DFT results

Formula & Space group & Functional & Result \\
\hline
CsVSe$_{3}$ & C222$_{1}$, no. 20 & r2SCAN+rVV10 & resistivity times mean free path along worst axis 310 ×10⁻¹⁶ Ω m² \\
NaYbP$_{2}$S$_{6}$ & P-1, no. 2 & r2SCAN & resistivity times mean free path along worst axis 265 ×10⁻¹⁶ Ω m²; spin polarisation of current -85 % \\
ScZr$_{2}$SnC & P4/mmm, no. 123 & r2SCAN & resistivity times mean free path along worst axis 17.0 ×10⁻¹⁶ Ω m² \\
Ti$_{5}$Nb$_{5}$P$_{6}$ & Amm2, no. 38 & r2SCAN & resistivity times mean free path along worst axis 31.4 ×10⁻¹⁶ Ω m² \\
La$_{6}$Ir$_{2}$AsSe$_{3}$ & C2/m, no. 12 & r2SCAN+rVV10 & resistivity times mean free path along worst axis 82.5 ×10⁻¹⁶ Ω m² \\
LuAgPb & P-62m, no. 189 & r2SCAN & resistivity times mean free path along worst axis 119 ×10⁻¹⁶ Ω m² \\
NbNi$_{12}$Si$_{3}$ & P4/mmm, no. 123 & r2SCAN & resistivity times mean free path along worst axis 126 ×10⁻¹⁶ Ω m² \\
Mg$_{2}$Ga$_{4}$Ge & I4/mmm, no. 139 & r2SCAN & resistivity times mean free path along worst axis 42.4 ×10⁻¹⁶ Ω m² \\
Ba$_{2}$Ag$_{3}$In$_{4}$Ga & P-4m2, no. 115 & r2SCAN & resistivity times mean free path along worst axis 35.3 ×10⁻¹⁶ Ω m² \\
CoNi5 & P4/mmm & r2SCAN & resistivity times mean free path along worst axis 8.41 ×10⁻¹⁶ Ω m²; spin polarisation of current 46 % \\
CrMnIr$_{6}$ & P4/mmm, no. 123 & r2SCAN & resistivity times mean free path along worst axis 9.79 ×10⁻¹⁶ Ω m²; spin polarisation of current 18 % \\
Rb2K3US6 & No. 12 & r2SCAN+rVV10 & resistivity times mean free path along worst axis 231 ×10⁻¹⁶ Ω m²; spin polarisation of current -100 % \\
HfNbMo & Imma & r2SCAN & resistivity times mean free path along worst axis 11.8 ×10⁻¹⁶ Ω m² \\
ScMgZnAl & Pmmm & r2SCAN & resistivity times mean free path along worst axis 20.5 ×10⁻¹⁶ Ω m² \\
CaLaNiAu & Amm2, no. 38 & r2SCAN & resistivity times mean free path along worst axis 22.6 ×10⁻¹⁶ Ω m² \\
Sc$_{2}$Rh$_{4}$ZnIn & P4/mmm, no. 123 & r2SCAN & resistivity times mean free path along worst axis 16.1 ×10⁻¹⁶ Ω m² \\
BiInTaO$_{6}$ & P4$_{2}$nm, no. 102 & r2SCAN & resistivity times mean free path along worst axis 290 ×10⁻¹⁶ Ω m² \\
V$_{8}$N & P4$_{2}$/mnm, no. 136 & r2SCAN & resistivity times mean free path along worst axis 14.0 ×10⁻¹⁶ Ω m² \\
YIrPtSi$_{2}$ & P4/nmm, no. 129 & r2SCAN & resistivity times mean free path along worst axis 59.3 ×10⁻¹⁶ Ω m² \\
Zr$_{6}$RuSn$_{2}$ & P-62m, no. 189 & r2SCAN & resistivity times mean free path along worst axis 25.6 ×10⁻¹⁶ Ω m² \\
Au$_{3}$Ge$_{2}$ & P-1, no. 2 & r2SCAN & resistivity times mean free path along worst axis 18.6 ×10⁻¹⁶ Ω m² \\
MgCoAs & Pnma, no. 62 & r2SCAN & resistivity times mean free path along worst axis 79.7 ×10⁻¹⁶ Ω m² \\
Sr$_{2}$CuSbP & Cmc2$_{1}$, no. 36 & r2SCAN+rVV10 & resistivity times mean free path along worst axis 689 ×10⁻¹⁶ Ω m² \\
Sc$_{4}$RuPt$_{2}$ & R-3m, no. 166 & r2SCAN & resistivity times mean free path along worst axis 15.2 ×10⁻¹⁶ Ω m² \\
FeRhCu$_{2}$ & I-4m2, no. 119 & r2SCAN & resistivity times mean free path along worst axis 14.0 ×10⁻¹⁶ Ω m²; spin polarisation of current 57 % \\
CaRhPtGa2 & I-4m2 & r2SCAN & resistivity times mean free path along worst axis 17.2 ×10⁻¹⁶ Ω m² \\
BaCd$_{2}$ & Imma, no. 74 & r2SCAN & resistivity times mean free path along worst axis 34.0 ×10⁻¹⁶ Ω m² \\
Hf$_{6}$CrAs$_{2}$ & P-62m, no. 189 & r2SCAN & resistivity times mean free path along worst axis 66.3 ×10⁻¹⁶ Ω m² \\
Cu$_{2}$NiSe$_{4}$ & P-1, no. 2 & r2SCAN & resistivity times mean free path along worst axis 32.0 ×10⁻¹⁶ Ω m²; spin polarisation of current 14 % \\
BaAcAg$_{4}$ & P6/mmm, no. 191 & r2SCAN & resistivity times mean free path along worst axis 36.3 ×10⁻¹⁶ Ω m² \\
LaMgNiZn$_{2}$ & Imm2, no. 44 & r2SCAN & resistivity times mean free path along worst axis 12.4 ×10⁻¹⁶ Ω m² \\
La2YMgTe5 & Cmc21 & r2SCAN+rVV10 & resistivity times mean free path along worst axis 465 ×10⁻¹⁶ Ω m² \\